| compound | space group | theory | remark | result |
|---|---|---|---|---|
| NiCu3 | C2/m | r2SCAN meta-GGA | doubtful | unit-cell volume (8 atoms) 89.12 Å³ |
| B2 iron monosilicide | - | DFT (PBEsol) | - | unit cell volume 20.38 Å³; number of formula units Z 1 |
| chromium germanium carbide MAX phase | P63/mmc | r2SCAN meta-GGA | - | unit cell volume (8 atoms) 95.36 Å³ |
| W2TaSi6 | Fmmm | r2SCAN+SOC | - | volume of the unit cell (Z = 4) 494.8 Å³ |